{"formula": "FeWV14", "sg": "Cmmm", "xc": "r²SCAN", "ωp [eV]": 5.21, "vF,rms [×10⁵ m/s]": 3.30, "resistivity–mean free path product (ρλ) [×10⁻¹⁶ Ω m²]": 6.70, "minimum unscreened plasma frequency [eV]": 4.28, "maximum plasma energy ħω_p [eV]": 6.21, "product of bulk resistivity and mean free path (ρ0λ) along the optimal axis [×10⁻¹⁶ Ω m²]": 4.69}
{"formula": "Sr2ZnO6H6", "sg": "P2_1/c", "xc": "r²SCAN", "computed VBM–CBM gap [eV]": 4.18}
{"formula": "Ti3Mg", "sg": "P-6m2", "xc": "r²SCAN", "unscreened Drude ħω_p [eV]": 2.75, "energy of the lowest plasmon mode [eV]": 9.91, "localised surface plasmon Q factor (−ε1/ε2) for 633 nm light": 0.23, "fraction of incident sunlight absorbed by an opaque specimen [%]": 39, "visible transmittance T_vis at a film thickness of 10 nm [%]": 26, "absorptive part ε2 of the interband dielectric function averaged from 800 to 2500 nm": 47}
{"formula": "TlMnFeCl5", "sg": "P-1", "xc": "r2SCAN+U+rVV10", "E(VB) − E(VB−1) in the spin channel of the valence-band maximum [eV]": 0.08}
{"formula": "K4PtO4", "sg": "C2/m", "xc": "r²SCAN", "mean atomic volume [Å3/atom]": 18.7}
{"formula": "SrNi2Ge", "sg": "P63/mmc", "xc": "r²SCAN", "modulus of rigidity (G) [GPa]": 36, "tensile modulus [GPa]": 94}
{"formula": "CdPt3", "sg": "Cmmm", "xc": "r²SCAN", "remark": "metallic, and in good metals electrons carry most of the heat", "electron thermal conductivity ke at 300 K (WF law) [W/mK]": 90, "bulk modulus divided by modulus of rigidity": 3.30, "P-wave velocity VP [km/s]": 4.09, "transverse acoustic velocity [km/s]": 1.90, "mean sound speed [km/s]": 2.14, "T_Debye [K]": 253, "minimum lattice contribution to the thermal conductivity [W/mK]": 0.69}
{"formula": "AlZn2Ti", "sg": "P4/mmm", "xc": "r²SCAN", "remark": "metallic, and in good metals electrons carry most of the heat", "bulk modulus divided by modulus of rigidity": 1.42, "P-wave velocity VP [km/s]": 6.23, "transverse acoustic velocity [km/s]": 3.75, "mean sound speed [km/s]": 4.15, "T_Debye [K]": 504, "minimum lattice contribution to the thermal conductivity [W/mK]": 1.3}
{"formula": "NiRuY2", "sg": "Fm-3m", "xc": "optB86b-vdW", "DOS near EF (about ±0.2 eV) [states/eV per atom]": 0.571, "average vF [10⁵ m/s]": 3.942}
{"formula": "Nb6Ba11S28", "sg": "P1", "xc": "r2SCAN+rVV10", "E_form [eV atom⁻¹]": -1.78}
{"formula": "AgBrCl", "sg": "P2_1/m", "case": "uniaxially strained by +2% along [010]", "xc": "vdW-DF-C09", "computed VBM–CBM gap [eV]": 0.00}
{"formula": "CsBiSe2O8", "sg": "R-3", "xc": "r²SCAN", "high-frequency edge of the phonon DOS [cm-1]": 959, "DOS-weighted average phonon frequency ωav [cm-1]": 340, "θD (from mean phonon frequency) [K]": 651, "widest gap in the phonon density of states [cm-1]": 326, "zero-point energy correction [meV atom⁻¹]": 63.1, "mass-specific isochoric heat capacity at 298 K [J/g·K]": 0.365}
{"formula": "HP-clinoenstatite MgSiO3", "case": "Li dopant on a Mg site, 4e site (0, 0.73, 0.25)", "xc": "r2SCAN with HSE06 band edges", "remark": "further charges may be stable", "emission FWHM at 300 K for electron capture in charge state 0 [eV]": 0.84}
{"formula": "TbCuS2", "sg": "P21/c", "xc": "r2SCAN shifted to the HSE06 gap", "zero-frequency electronic refractive index": 2.79, "high-frequency dielectric constant": 7.79, "refractive index at 589 nm": 3.10, "double refraction at long wavelengths": 0.092, "birefringence (λ = 589 nm)": 0.172, "direct absorption onset at α = 1 μm⁻¹ [eV]": 2.24}
{"formula": "hexagonal ZnO (0001)A/hexagonal WS2 (0001) interface", "xc": "r2SCAN+rVV10 with HSE06 band edges", "valence band lineup (ZnO measured from WS2) [eV]": -0.12, "conduction band lineup (ZnO measured from WS2) [eV]": 0.89}
{"formula": "Ga2Si", "sg": "Pmma", "xc": "r²SCAN", "computed VBM–CBM gap [eV]": 0.00}